compound; space group; functional; result
CdP2O6; C2/c; DFT-r2SCAN; "rms displacement at 298 K (Cd, a) 0.098 Å; rms displacement at 298 K (Cd, b) 0.097 Å; rms displacement at 298 K (Cd, c) 0.099 Å; rms displacement at 298 K (P, a) 0.093 Å; rms displacement at 298 K (P, b) 0.090 Å; rms displacement at 298 K (P, c) 0.100 Å"
Mg3CdO4; Pmmm; DFT-r2SCAN; "rms displacement at 298 K (O, a) 0.074 Å; rms displacement at 298 K (O, b) 0.074 Å; rms displacement at 298 K (O, c) 0.073 Å"
CaZnSi₂N₄; I4̄, #82; DFT-r2SCAN; "rms displacement at 298 K (Ca, c) 0.118 Å; rms displacement at 298 K (Ca, perpendicular to c) 0.066 Å; rms displacement at 298 K (Zn, c) 0.085 Å; rms displacement at 298 K (Zn, perpendicular to c) 0.081 Å; rms displacement at 298 K (Si, c) 0.061 Å; rms displacement at 298 K (Si, perpendicular to c) 0.056 Å"
Ti₂WO₆; C2/m, #12; r2SCAN+U; "rms displacement at 298 K (O, a) 0.068 Å; rms displacement at 298 K (O, b) 0.068 Å; rms displacement at 298 K (O, c) 0.069 Å"